Compound & Symmetry & Case & Functional & Remark & Result & observed \\
\hline
Sc4IrBi & No. 11 & - & DFT (r2SCAN) & - & mean Bader basin volume (Sc) 14.3 Å³; mean Bader basin volume (Ir) 34.7 Å³; mean Bader basin volume (Bi) 41.4 Å³ & - \\
BaNi2S4 & No. 11 & - & DFT (r2SCAN) & - & elastic constant (C44) 21.0 GPa; elastic constant (C55) 25.2 GPa; elastic constant (C66) 35.4 GPa; elastic constant (C15) -15.0 GPa; elastic constant (C25) -11.6 GPa; elastic constant (C35) 1.4 GPa & - \\
dolomite-type MgSn(BO3)2 & - & - & DFT (r2SCAN) & - & electron effective mass 0.72 electron masses & - \\
rutile ruthenium dioxide & - & - & r2SCAN+rVV10 & - & lattice constant a 4.482 Å; lattice constant c 3.108 Å & a = 4.492, c = 3.107 Å (rutile, Guinier X-ray diffraction) \\
Sr2BeGe2O7 & No. 113 & - & DFT (r2SCAN) & - & bulk over shear modulus 1.97; longitudinal sound speed 6.09 km/s; transverse sound speed 3.35 km/s; mean sound speed 3.73 km/s; Debye temperature 468 K; minimum lattice thermal conductivity 1.3 W/(m K) & - \\
CaCu3Ru4O12 & Im-3 & neutral Ca vacancy, Ca-rich & DFT (r2SCAN) & - & formation energy 5.9 eV & - \\
(210) CrGa4 surface & No. 58 & - & DFT (r2SCAN) & - & work function 4.3 eV & - \\
CsScSe2 & C2/c & - & DFT (LDA) & doubtful: it includes the strain energy of another functional's geometry & formation energy -1.5 eV per atom & - \\